{"compound": "AuNi₃N", "space_group": "Pm3̄m", "method": "PBEsol", "cell volume V (Z = 1) [Å³]": 53.95}
{"compound": "SnMgTh", "space_group": "I4/mmm", "method": "r2SCAN", "cell volume V [Å³]": 326.3, "number of atoms in the cell": 12}
{"compound": "InAc₃N", "space_group": "Pm3̄m", "method": "r2SCAN", "cell volume V [Å³]": 153.8, "number of formula units Z": 1}
{"compound": "CuRbCl₂", "space_group": "P4/nmm", "method": "PBEsol", "cell volume V [Å³]": 195.5, "number of formula units Z": 2}
{"compound": "Ti₈C₅", "space_group": "R3̄m", "method": "PET-OMat-S (machine-learned potential)", "cell volume V (hexagonal axes, 39 atoms) [Å³]": 485.1}
{"compound": "Sn3As2S6", "space_group": "P-3", "method": "HISS", "cell volume V [Å³]": 281.0, "number of formula units Z": 1, "volume per atom [Å³]": 25.55}
{"compound": "HfBaN₂", "space_group": "P4/nmm", "method": "optPBE-vdW", "cell volume V [Å³]": 145.4, "number of formula units Z": 2}
{"compound": "HgPbSe₂", "space_group": "Pnma", "method": "r2SCAN", "cell volume V [Å³]": 460.3, "number of atoms in the cell": 16}
{"compound": "Pd₂La₅Ge₅", "space_group": "C2/m", "method": "r2SCAN", "cell volume V [Å³]": 608.9, "number of formula units Z": 2}
{"compound": "FeVO₃", "space_group": "R3", "method": "PBEsol", "cell volume V (hexagonal axes) [Å³]": 284.6, "number of atoms in the cell": 30, "volume per atom [Å³]": 9.487}
{"compound": "Rb₂KCsTe₂", "space_group": "P3̄m1", "method": "LDA", "cell volume V [Å³]": 230.9, "number of atoms in the cell": 6}
{"compound": "Ru₂V₃", "space_group": "P4/mmm", "method": "r2SCAN", "cell volume V [Å³]": 133.1, "number of atoms in the cell": 10}
{"compound": "BiGeTe3", "space_group": "P-31m", "method": "r2SCAN+D4", "cell volume V [Å³]": 344.9, "number of atoms in the cell": 10, "volume per atom [Å³]": 34.49}
{"compound": "Al3As2Sb", "space_group": "P31m", "method": "PBEsol", "cell volume V [Å³]": 299.0, "number of formula units Z": 2}
{"compound": "Al₂Y₃Ge₄", "space_group": "C2/m", "method": "r2SCAN", "cell volume V (Z = 2) [Å³]": 389.0}
{"compound": "AlCo₅", "space_group": "P6̄2m", "method": "PET-OMat-S (machine-learned potential)", "cell volume V [Å³]": 67.00, "number of atoms in the cell": 6}
{"compound": "K₂Ge₂SiO₇", "space_group": "P2₁", "method": "r2SCAN+rVV10", "cell volume V (Z = 2) [Å³]": 352.3}
{"compound": "BiBa₂O₃I", "space_group": "P1", "method": "r2SCANh", "cell volume V [Å³]": 203.9, "number of atoms in the cell": 7}
{"compound": "ZnLu₂Si₂", "space_group": "Immm", "method": "optPBE-vdW", "cell volume V [Å³]": 193.0, "number of formula units Z": 2}
{"compound": "Zr4AlC2As", "space_group": "P-6m2", "method": "r2SCAN+SOC", "cell volume V [Å³]": 135.7, "number of atoms in the cell": 8}
{"compound": "SnPbS₂", "space_group": "Amm2", "method": "r2SCAN+rVV10", "cell volume V [Å³]": 198.5, "number of formula units Z": 2}
{"compound": "La8Ge3PTe4", "space_group": "R-3m", "method": "r2SCAN+rVV10", "cell volume V (hexagonal axes) [Å³]": 1537, "number of formula units Z": 3}
{"compound": "NbTaAlYO₈", "space_group": "P2", "method": "PBEsol", "cell volume V [Å³]": 136.8, "number of formula units Z": 1}
{"compound": "TlSrPuBr6", "space_group": "P-31c", "method": "r2SCAN+U", "cell volume V [Å³]": 717.5, "number of formula units Z": 2, "volume per atom [Å³]": 39.86}